PtAu2CrO6 (space group P4_1); r2SCAN+U (remark: the magnetic order is undecided); net magnetic moment μ 0.23 μB/atom
Co5RhPt2 (space group I4mm); DFT-r2SCAN; net magnetic moment μ 1.49 μB/atom